Computed values

We ran r²SCAN+U on CeMnO₆Pb₂ (#12) and found that its mean spins with what they induce (Mn) is 3 μB.
When Mg3VIr4 (P4/mmm) is calculated with DFT (r2SCAN), the mean spins with what they induce (V) is 0.48 μB.
When F₆Ge₂Mn (#15) is calculated with r²SCAN+U, the mean spins with what they induce (Mn) is 5 μB.
When NiO₆RhSr₂ (#87) is calculated with r²SCAN+U, the mean spins with what they induce (Ni) is 2 μB and the mean spins with what they induce (Rh) is 3 μB.
When Br₃I₃Mn₂ (#6) is calculated with DFT (r2SCAN), the mean spins with what they induce (Mn) is 4.2 μB.
We ran r²SCAN+U on BaO₈P₂V (#2) and found that its mean spins with what they induce (V) is 1 μB.
When ZnMnGa4S8 (P-4) is calculated with DFT (r2SCAN), the mean spins with what they induce (Mn) is 5 μB.
When MnTiSe3 (P21/m) is calculated with r²SCAN+rVV10, the mean spins with what they induce (Mn) is 5 μB.
We ran r²SCAN+U on CoF₄Zn (#14) and found that its mean spins with what they induce (Co) is 3 μB.
When CaO₃Ru (#182) is calculated with DFT (r2SCAN), the mean spins with what they induce (Ru) is 1.29 μB.
When Ti3V2As3 (P63/mcm) is calculated with DFT (r2SCAN), the mean spins with what they induce (Ti) is 0.17 μB.
We ran r²SCAN+U+rVV10 on I₈Mn₃Pb (#166) and found that its mean spins with what they induce (Mn) is 5 μB.